First-principles data

Ca2MnH6 (Fm-3m, #225) by r2SCAN => electric field gradient Vzz at Ca 0.83 ×10²¹ V/m², ηQ(Ca) 0.00, magnitude of the Ca quadrupole coupling constant 0.814 MHz, highest-frequency Ca NQR line 0.175 MHz, electric field gradient Vzz at Mn -11.5 ×10²¹ V/m², ηQ(Mn) 0.00
Ca3RhGe3 (Cmcm) by r2SCAN => electric field gradient Vzz at Rh -3.49 ×10²¹ V/m², ηQ(Rh) 0.90
La2PtO2 (I4/mmm) by r2SCAN => electric field gradient Vzz at La 6.16 ×10²¹ V/m², ηQ(La) 0.00, magnitude of the La quadrupole coupling constant 30.7 MHz, highest-frequency La NQR line 6.58 MHz, electric field gradient Vzz at O 0.78 ×10²¹ V/m², ηQ(O) 0.00
Sr3Pd7In2 (R-3m) by r2SCAN => electric field gradient Vzz at In -14.7 ×10²¹ V/m², ηQ(In) 0.00, magnitude of the In quadrupole coupling constant 274 MHz, highest-frequency In NQR line 45.6 MHz
Sr2NiRh3 (R-3m, #166) by r2SCAN => electric field gradient Vzz at Sr -0.53 ×10²¹ V/m², ηQ(Sr) 0.22, magnitude of the Sr quadrupole coupling constant 3.89 MHz, highest-frequency Sr NQR line 0.646 MHz, electric field gradient Vzz at Ni -1.56 ×10²¹ V/m², ηQ(Ni) 0.11
Mn2Al3Si (Fd-3m, #227) by r2SCAN => electric field gradient Vzz at Mn -1.19 ×10²¹ V/m², ηQ(Mn) 0.28, magnitude of the Mn quadrupole coupling constant 9.47 MHz, highest-frequency Mn NQR line 2.80 MHz, electric field gradient Vzz at Al -2.74 ×10²¹ V/m², ηQ(Al) 0.39
C10H6CuN4O4 (P21/c, #14) by r2SCAN+rVV10 => electric field gradient Vzz at Cu -6.66 ×10²¹ V/m², ηQ(Cu) 0.60, magnitude of the Cu quadrupole coupling constant 35.4 MHz, highest-frequency Cu NQR line 18.8 MHz
NaTlSn2I6 (R3) by r2SCAN+rVV10 => electric field gradient Vzz at Na 0.071 ×10²¹ V/m², ηQ(Na) 0.00, magnitude of the Na quadrupole coupling constant 0.180 MHz, highest-frequency Na NQR line 0.090 MHz, electric field gradient Vzz at Tl 3.20 ×10²¹ V/m², ηQ(Tl) 0.00
YAc2MoO6 (P21/c, #14) by r2SCAN+U => electric field gradient Vzz at Y 1.49 ×10²¹ V/m², ηQ(Y) 0.32, electric field gradient Vzz at Ac -27.5 ×10²¹ V/m², ηQ(Ac) 0.16, electric field gradient Vzz at Mo -0.59 ×10²¹ V/m², ηQ(Mo) 0.79
thiourea (CH4N2S) (Pnma, #62) by r2SCAN+rVV10 => electric field gradient Vzz at C 3.15 ×10²¹ V/m², ηQ(C) 0.29, electric field gradient Vzz at N -7.36 ×10²¹ V/m², ηQ(N) 0.35, magnitude of the N quadrupole coupling constant 3.64 MHz, highest-frequency N NQR line 3.04 MHz
Y3PdSi2 (Pnma) by r2SCAN => electric field gradient Vzz at Pd 19.1 ×10²¹ V/m², ηQ(Pd) 0.20, magnitude of the Pd quadrupole coupling constant 306 MHz, highest-frequency Pd NQR line 90.9 MHz
BiPoI (P3m1, #156) by r2SCAN+rVV10 => electric field gradient Vzz at I 12.2 ×10²¹ V/m², ηQ(I) 0.00, magnitude of the I quadrupole coupling constant 204 MHz, highest-frequency I NQR line 61.1 MHz
BaZnWF7 (P21/c, #14) by r2SCAN+U => electric field gradient Vzz at Ba -5.18 ×10²¹ V/m², ηQ(Ba) 0.91, magnitude of the Ba quadrupole coupling constant 29.6 MHz, highest-frequency Ba NQR line 16.7 MHz, electric field gradient Vzz at Zn -3.86 ×10²¹ V/m², ηQ(Zn) 0.37
AgTe2 (P63/mmc) by r2SCAN+rVV10 => electric field gradient Vzz at Ag -0.32 ×10²¹ V/m², ηQ(Ag) 0.00, electric field gradient Vzz at Te 47.7 ×10²¹ V/m², ηQ(Te) 0.00
Li6CoFe(CO3)2(PO4)2 (Pm, #6) by r2SCAN+U => electric field gradient Vzz at Co -9.03 ×10²¹ V/m², ηQ(Co) 0.70, magnitude of the Co quadrupole coupling constant 91.7 MHz, highest-frequency Co NQR line 18.6 MHz, electric field gradient Vzz at Fe 13.7 ×10²¹ V/m², ηQ(Fe) 0.39
PbV(PO4)2 (C2/m, #12) by r2SCAN+U => electric field gradient Vzz at P -2.86 ×10²¹ V/m², ηQ(P) 0.69
MgFe2Cr3O8 (Cm, #8) by r2SCAN+U => electric field gradient Vzz at Mg -0.147 ×10²¹ V/m², ηQ(Mg) 0.04, magnitude of the Mg quadrupole coupling constant 0.709 MHz, highest-frequency Mg NQR line 0.213 MHz
Y2FeAl4Ge2 (I4/mmm) by r2SCAN => electric field gradient Vzz at Y 1.05 ×10²¹ V/m², ηQ(Y) 0.04, electric field gradient Vzz at Fe 3.96 ×10²¹ V/m², ηQ(Fe) 0.06, electric field gradient Vzz at Al 3.91 ×10²¹ V/m², ηQ(Al) 0.92
Ag4Zn4In (I4/mmm, #139) by r2SCAN => electric field gradient Vzz at In 3.39 ×10²¹ V/m², ηQ(In) 0.00, magnitude of the In quadrupole coupling constant 63.2 MHz, highest-frequency In NQR line 10.5 MHz
HfZrZn2 (P4/mmm) by r2SCAN => electric field gradient Vzz at Hf 0.66 ×10²¹ V/m², ηQ(Hf) 0.00, magnitude of the Hf quadrupole coupling constant 53.6 MHz, highest-frequency Hf NQR line 11.5 MHz, electric field gradient Vzz at Zr -0.20 ×10²¹ V/m², ηQ(Zr) 0.00
anatase-type zirconium dioxide by r2SCAN => electric field gradient Vzz at Zr 2.34 ×10²¹ V/m², ηQ(Zr) 0.00, magnitude of the Zr quadrupole coupling constant 9.96 MHz, highest-frequency Zr NQR line 2.99 MHz, electric field gradient Vzz at O 0.40 ×10²¹ V/m², ηQ(O) 0.82
Y2Ni4As3P (P-4m2) by r2SCAN => electric field gradient Vzz at Y -0.61 ×10²¹ V/m², ηQ(Y) 0.15, electric field gradient Vzz at P -4.21 ×10²¹ V/m², ηQ(P) 0.00
AuInSn (P42/mmc, #131) by r2SCAN => electric field gradient Vzz at In -2.87 ×10²¹ V/m², ηQ(In) 0.00, magnitude of the In quadrupole coupling constant 53.5 MHz, highest-frequency In NQR line 8.92 MHz, electric field gradient Vzz at Sn 2.01 ×10²¹ V/m², ηQ(Sn) 0.00
CsPbPS4 (Pnma, #62) by r2SCAN+rVV10 => electric field gradient Vzz at Cs 7.36 ×10²¹ V/m², ηQ(Cs) 0.55, magnitude of the Cs quadrupole coupling constant 0.611 MHz, highest-frequency Cs NQR line 0.127 MHz, electric field gradient Vzz at Pb 15.8 ×10²¹ V/m², ηQ(Pb) 0.39
LaNiZn (Pnma, #62) by r2SCAN => electric field gradient Vzz at La -7.13 ×10²¹ V/m², ηQ(La) 0.33, magnitude of the La quadrupole coupling constant 35.5 MHz, highest-frequency La NQR line 7.53 MHz, electric field gradient Vzz at Ni 6.46 ×10²¹ V/m², ηQ(Ni) 0.42
Au6InGe2 (C2/m, #12) by r2SCAN => electric field gradient Vzz at In 18.9 ×10²¹ V/m², ηQ(In) 0.10, magnitude of the In quadrupole coupling constant 353 MHz, highest-frequency In NQR line 58.8 MHz, electric field gradient Vzz at Ge 4.04 ×10²¹ V/m²
La4Sb2PN2 (C2/m) by r2SCAN+rVV10 => electric field gradient Vzz at Sb 29.1 ×10²¹ V/m², ηQ(Sb) 0.92, magnitude of the Sb quadrupole coupling constant 382 MHz, highest-frequency Sb NQR line 102 MHz, electric field gradient Vzz at P 1.80 ×10²¹ V/m², ηQ(P) 0.85
12R-lead(II) iodide (R-3m, #166) by r2SCAN+rVV10 => electric field gradient Vzz at Pb 1.43 ×10²¹ V/m², ηQ(Pb) 0.00
LaScNi2Sn2 (P-3m1, #164) by r2SCAN => electric field gradient Vzz at La -4.86 ×10²¹ V/m², ηQ(La) 0.00, magnitude of the La quadrupole coupling constant 24.2 MHz, highest-frequency La NQR line 5.19 MHz, electric field gradient Vzz at Sc 1.50 ×10²¹ V/m², ηQ(Sc) 0.00
RbScGeCl6 (P312, #149) by r2SCAN+rVV10 => electric field gradient Vzz at Cl -6.14 ×10²¹ V/m², ηQ(Cl) 0.54, magnitude of the Cl quadrupole coupling constant 12.1 MHz, highest-frequency Cl NQR line 6.35 MHz
C14H12N4PbS2 (Pc, #7) by r2SCAN+rVV10 => electric field gradient Vzz at Pb -15.3 ×10²¹ V/m², ηQ(Pb) 0.76
RaSrGa4O8 (Imm2, #44) by r2SCAN => electric field gradient Vzz at Ra -25.1 ×10²¹ V/m², ηQ(Ra) 0.34, electric field gradient Vzz at Sr -6.29 ×10²¹ V/m², ηQ(Sr) 0.78, magnitude of the Sr quadrupole coupling constant 46.4 MHz, highest-frequency Sr NQR line 7.33 MHz